Simulation summary

RPBE run on trigonal Ga2Ni2Si (01-12) surface in #164 finished: RPBE molecular adsorption energy of CO = -0.97 eV